{"formula": "As2 Ba2 Mn1 O2 Zn2", "sg": "#139", "xc": "r2SCAN", "S11 + S12 at 0 K [1/TPa]": 6.10, "s13(0 K) [1/TPa]": -2.94, "s33(0 K) [1/TPa]": 15.6}
{"formula": "As1 Cu1 In2 Te2", "sg": "#119", "xc": "r2SCAN+rVV10", "S11 + S12 at 0 K [1/TPa]": 15.3, "s13(0 K) [1/TPa]": -9.06, "s33(0 K) [1/TPa]": 24.2}